rev-vdW-DF2 gives hexagonal Ni<sub>3</sub>In (-1.6% uniaxial deformation along [1-100]) a N(E) within ~0.2 eV of E<sub>F</sub> of 1.128 states/eV per atom, a spin polarization P close to the Fermi level of -39.36 % and a max. atomic spin moment m<sub>s</sub> of 0.190 Bohr magnetons.